Calculated properties

## dicobalt boride (Co2B) [I4/mcm, no. 140], +1% [110] uniaxial strain
PBEsol+DMFT results
electronic heat capacity coefficient γ: 32.19 mJ/(mol K²)
expt.: unstrained Co2B (I4/mcm): Sommerfeld coefficient = 13.401 mJ/(mol K²)

## NiPtSi2 [Pmn21, no. 31]
PBEsol+DMFT results
electronic heat capacity coefficient γ: 2.684 mJ/(mol K²)

## Ca2CoZn2 [Immm, no. 71]
PBEsol+DMFT results
electronic heat capacity coefficient γ: 11.230 mJ/(mol K²)

## V3Te [Pm-3m]
PBEsol+DMFT results
electronic heat capacity coefficient γ: 12.348 mJ/(mol K²)

## β-niobium subcarbide (Nb2C), -3% [11-20] uniaxial strain
PBEsol+DMFT results
electronic heat capacity coefficient γ: 2.919 mJ/(mol K²)
expt.: unstrained NbC0.5 (alloy, orthorhombic): Sommerfeld coefficient = 0.839 mJ/(mol K²)

## barium titanium selenide (BaTiSe3) [P63/mmc, no. 194]
PBEsol+DMFT results
electronic heat capacity coefficient γ: 2.685 mJ/(mol K²)

## BaVNiP2 [I-4m2, no. 119]
PBEsol+DMFT results
electronic heat capacity coefficient γ: 28.400 mJ/(mol K²)

## SnVS3Se [P3m1, no. 156], keeping the SnTaS3Se lattice
PBEsol+DMFT results
electronic heat capacity coefficient γ: 49.518 mJ/(mol K²)

## YFeC [P4/nmm]
PBEsol+DMFT results
electronic heat capacity coefficient γ: 7.989 mJ/(mol K²)

## RhNi3 [I4/mmm]
PBEsol+DMFT results
electronic heat capacity coefficient γ: 40.28 mJ/(mol K²)

## NbWS2Se2 [C2/m]
PBEsol+DMFT results
electronic heat capacity coefficient γ: 7.104 mJ/(mol K²)

## Mn2AlGaN [P4/mmm, no. 123], keeping the Mn2RuGaN lattice
PBEsol+DMFT results
electronic heat capacity coefficient γ: 52.65 mJ/(mol K²)

## LuCo2Ni [P4/mmm, no. 123]
PBEsol+DMFT results
electronic heat capacity coefficient γ: 52.84 mJ/(mol K²)

## IrCuO4 [I41md, no. 109]
PBEsol+DMFT results
electronic heat capacity coefficient γ: 6.576 mJ/(mol K²)

## MoVP [P-62m, no. 189]
PBEsol+DMFT results
electronic heat capacity coefficient γ: 7.200 mJ/(mol K²)

## MoWO3 [R3c]
PBEsol+DMFT results
electronic heat capacity coefficient γ: 0.825 mJ/(mol K²)